DFT results

At the r²SCAN+U level, FeS2O6F2 (#2) (remark: the magnetic order is undecided) shows a total magnetic moment of 0.00 μB per formula unit.

According to DFT-HSE06, Ga2LiRbTe4 (#144) has a magnetic moment per formula unit of 0.00 μB.

According to DFT-r2SCAN, CuLiSb (#129) has a total magnetic moment of 0.00 μB/formula unit.

At the PBEsol+SOC level, MnCa2O3 (#71) shows a total magnetization of 0.00 μB per formula unit.